Computed values

With r2SCAN+rVV10, we obtain for CsAgZnS₂ (Cmme) an electron effective mass m_e* along the c direction of 0.46 m_0, a m_e* along a of 0.49 m_0 and an electron effective mass m_e* along the b direction of 0.52 m_0.

Calculations on In3GaN4 (Cm) with r2SCAN yield an electron effective mass m_e* along the b direction of 0.057 m_0, an electron effective mass m* parallel to the reciprocal axis a* of 0.061 m_0 and an electron effective mass m_e* along the c direction of 0.064 m_0.